| Formula | Space group | Functional | Result |
|---|---|---|---|
| PdAg | C2/m, monoclinic | DFT-r2SCAN | cell volume V 128.0 Å³; number of atoms in the cell 8 |
| cesium trichlorotitanate(III) | P$\bar{6}$m2, hexagonal | DFT-PBE | cell volume V 289.3 Å³; number of formula units Z 2; volume per atom 28.93 Å³ |
| Ti4InC2Se | P-6m2 | r2SCAN+SOC | cell volume V (Z = 1) 113.9 Å³ |
| Cu2AuBi | F-43m | SCAN | cell volume V 280.7 Å³; number of atoms in the cell 16 |
| PdB$_{2}$O$_{4}$ | C2/c, monoclinic | SevenNet-l3i5 (machine-learned potential) | cell volume V (28 atoms) 254.7 Å³ |
| Hf$_{4}$Co$_{2}$In$_{3}$Ga$_{2}$ | P2/m, monoclinic | DFT-r2SCAN | cell volume V 205.0 Å³; number of formula units Z 1 |
| SrFeAl$_{2}$ | P2$_{1}$/m, monoclinic | DFT-r2SCAN | cell volume V (8 atoms) 178.4 Å³; volume per atom 22.30 Å³ |
| LiInPaCl6 | P-31c | r2SCAN+rVV10 | cell volume V 533.5 Å³; number of atoms in the cell 18 |
| HfIn2 | P4/mmm | BEEF-vdW | cell volume V 73.32 Å³; number of formula units Z 1 |
| YNi$_{2}$Al$_{5}$ | Immm, orthorhombic | DFT-r2SCAN | cell volume V (Z = 2) 258.2 Å³; volume per atom 16.14 Å³ |
| Ba$_{2}$GaO$_{3}$Br | P4/nmm, tetragonal | DFT-PBEsol | cell volume V (14 atoms) 256.6 Å³ |
| Ga | Fm-3m | DFT-r2SCAN | cell volume V (4 atoms) 71.80 Å³; volume per atom 17.95 Å³ |
| zinc-blende magnesium selenide | F$\bar{4}$3m, cubic | DFT-r2SCAN | cell volume V 210.4 Å³; number of formula units Z 4; volume per atom 26.30 Å³ |
| LaRhPb$_{3}$ | I4mm, tetragonal | r2SCAN-L | cell volume V 280.7 Å³; number of formula units Z 2; volume per atom 28.07 Å³ |
| Al$_{2}$Ge$_{2}$O$_{7}$ | Fd$\bar{3}$m, cubic | TM | cell volume V 820.1 Å³; number of formula units Z 8 |
| cubic antiperovskite Ca$_{3}$NSb | - | DFT-r2SCAN | cell volume V 114.7 Å³; number of atoms in the cell 5 |
| As$_{4}$O$_{7}$ | P$\bar{1}$, triclinic | r2SCAN+D3(BJ) | cell volume V 284.5 Å³; number of atoms in the cell 22; volume per atom 12.93 Å³ |
| V$_{2}$AlO$_{6}$ | C2/m, monoclinic | DFT-PBEsol | cell volume V 221.3 Å³; number of atoms in the cell 18; volume per atom 12.29 Å³ |
| MgNi3Ga2 | P-3m1 | DFT-r2SCAN | cell volume V (Z = 1) 74.46 Å³ |
| LaAgO$_{2}$ | R$\bar{3}$m, rhombohedral | MS2 | cell volume V (hexagonal axes, Z = 3) 231.1 Å³ |
| stannous hydroxychloride | C2/m, monoclinic | r2SCAN+rVV10 | cell volume V 273.3 Å³; number of atoms in the cell 16 |
| ZrSnSe4 | P2/m | DFT (LDA) | cell volume V 146.6 Å³; number of atoms in the cell 6 |
| BeMg3S2Te2 | R3m | DFT-r2SCAN | cell volume V (hexagonal axes, Z = 3) 607.1 Å³; volume per atom 25.30 Å³ |
| YScInN$_{3}$ | P3m1, trigonal | DFT-PBEsol | cell volume V 75.77 Å³; number of formula units Z 1 |
| Li$_{4}$Ir | I4/m, tetragonal | DFT-PBEsol | cell volume V 136.6 Å³; number of atoms in the cell 10; volume per atom 13.66 Å³ |
| NaGa$_{2}$HfSiN$_{5}$ | Pm, monoclinic | DFT-r2SCAN | cell volume V (Z = 2) 232.0 Å³ |
| pentatitanium trisilicide | P6$_{3}$/mcm, hexagonal | DFT-r2SCAN | cell volume V (Z = 2) 245.3 Å³; volume per atom 15.33 Å³ |
| TiAg$_{5}$ | P4/mmm, tetragonal | PET-OMat-S (machine-learned potential) | cell volume V (6 atoms) 106.3 Å³ |
| Ag8Ga | I4/mmm | DFT-HSE06 | cell volume V (Z = 2) 315.6 Å³ |
| w-boron nitride | P6$_{3}$mc, hexagonal | rev-vdW-DF2 | cell volume V 23.75 Å³; number of formula units Z 2 |
| CsRbLu$_{2}$O$_{4}$ | Pnma, orthorhombic | DFT-HSE06 | cell volume V 545.9 Å³; number of formula units Z 4; volume per atom 17.06 Å³ |
| Pd$_{2}$InSn | P4/mmm, tetragonal | DFT-r2SCAN | cell volume V (8 atoms) 149.0 Å³ |